Computed values

crystal & symmetry & system & theory & remark & harmonic average of the effective mass of holes over crystal directions [m_e] \\
\hline
LaScAg$_{2}$F$_{8}$ & No. 139 & - & MS1 & doubtful & 8.843 \\
Li$_{5}$HF$_{4}$ & No. 166 & - & TASK & - & 1.787 \\
SrSnTi$_{2}$O$_{6}$ & No. 146 & - & LDA & - & 1.028 \\
C$_{3}$H$_{12}$GaN & No. 160 & pressure: 2 GPa & rVV10 & doubtful & 1.497 \\